tetragonal MgHgSi$_{2}$P$_{4}$ (I$\bar{4}$, #82), n-type carriers | HSE06 with spin–orbit coupling | Seebeck coefficient at 900 K and a carrier concentration of 1e+18 cm⁻³ -616 μV K⁻¹ | Seebeck coefficient at 900 K and a carrier concentration of 1e+19 cm⁻³ -421 μV K⁻¹ | Seebeck coefficient at 900 K and a carrier concentration of 1e+20 cm⁻³ -245 μV K⁻¹ | Seebeck coefficient at 900 K and a carrier concentration of 1e+21 cm⁻³ -115 μV K⁻¹
CaBe2P2 (P-3m1), electrons | r²SCAN with spin–orbit coupling (remark: The undoped crystal's own electrons and holes change the coefficient by 10 μV/K or more up to 10¹⁸ per cm³ at 900 K, and the second set's often at heavier doping and lower temperature too. Those values hang on the gap, and on giving electrons and holes the same relaxation time. r2SCAN usually makes a gap too narrow. HSE06 gives these bands a gap of 1.36 eV) | Seebeck coefficient at 900 K and a carrier concentration of 1e+18 cm⁻³ -586 μV K⁻¹ | Seebeck coefficient at 900 K and a carrier concentration of 1e+19 cm⁻³ -523 μV K⁻¹ | Seebeck coefficient at 900 K and a carrier concentration of 1e+20 cm⁻³ -327 μV K⁻¹ | Seebeck coefficient at 900 K and a carrier concentration of 1e+21 cm⁻³ -135 μV K⁻¹
tetragonal Ba$_{5}$Sb$_{3}$F (I4/mcm, #140), n-type carriers | HSE06 with spin–orbit coupling | Seebeck coefficient at 900 K and a carrier concentration of 1e+18 cm⁻³ -596 μV K⁻¹ | Seebeck coefficient at 900 K and a carrier concentration of 1e+19 cm⁻³ -447 μV K⁻¹ | Seebeck coefficient at 900 K and a carrier concentration of 1e+20 cm⁻³ -258 μV K⁻¹ | Seebeck coefficient at 900 K and a carrier concentration of 1e+21 cm⁻³ -86 μV K⁻¹
orthorhombic MgP$_{2}$ (Cmce, #64), n-type carriers | r²SCAN with spin–orbit coupling | Seebeck coefficient at 900 K and a carrier concentration of 1e+18 cm⁻³ -488 μV K⁻¹ | Seebeck coefficient at 900 K and a carrier concentration of 1e+19 cm⁻³ -305 μV K⁻¹ | Seebeck coefficient at 900 K and a carrier concentration of 1e+20 cm⁻³ -177 μV K⁻¹
SrAl4O7 (Pmn21), holes | r²SCAN with spin–orbit coupling (remark: The holes are so heavy that they may hop rather than move in bands, which the calculation assumes) | Seebeck coefficient at 900 K and a carrier concentration of 1e+18 cm⁻³ 852 μV K⁻¹ | Seebeck coefficient at 900 K and a carrier concentration of 1e+19 cm⁻³ 654 μV K⁻¹ | Seebeck coefficient at 900 K and a carrier concentration of 1e+20 cm⁻³ 455 μV K⁻¹ | Seebeck coefficient at 900 K and a carrier concentration of 1e+21 cm⁻³ 258 μV K⁻¹
CdZnTe2 (Cm), electrons | HSE06 with spin–orbit coupling | Seebeck coefficient at 900 K and a carrier concentration of 1e+18 cm⁻³ -366 μV K⁻¹ | Seebeck coefficient at 900 K and a carrier concentration of 1e+19 cm⁻³ -184 μV K⁻¹ | Seebeck coefficient at 900 K and a carrier concentration of 1e+20 cm⁻³ -80 μV K⁻¹
Rb2Au3Tl (Pmma), holes | r²SCAN with spin–orbit coupling (remark: The undoped crystal's own electrons and holes change the coefficient by 10 μV/K or more up to 10²⁰ per cm³ at 300 K, up to 10²⁰ at 600 K and up to 10²¹ at 900 K, and the second set's often at heavier doping and lower temperature too. Those values, of which some even have their sign reversed, hang on the overlap, and on giving electrons and holes the same relaxation time. r2SCAN can close a real gap. HSE06 gives these bands no gap) | Seebeck coefficient at 900 K and a carrier concentration of 1e+18 cm⁻³ -14 μV K⁻¹ | Seebeck coefficient at 900 K and a carrier concentration of 1e+19 cm⁻³ -13 μV K⁻¹ | Seebeck coefficient at 900 K and a carrier concentration of 1e+20 cm⁻³ -8 μV K⁻¹ | Seebeck coefficient at 900 K and a carrier concentration of 1e+21 cm⁻³ 23 μV K⁻¹
tetragonal LaYCu$_{2}$O$_{2}$Se$_{2}$ (P4mm, #99), valence-band holes | r²SCAN with spin–orbit coupling | Seebeck coefficient at 900 K and a carrier concentration of 1e+18 cm⁻³ 721 μV K⁻¹ | Seebeck coefficient at 900 K and a carrier concentration of 1e+19 cm⁻³ 523 μV K⁻¹ | Seebeck coefficient at 900 K and a carrier concentration of 1e+20 cm⁻³ 328 μV K⁻¹ | Seebeck coefficient at 900 K and a carrier concentration of 1e+21 cm⁻³ 150 μV K⁻¹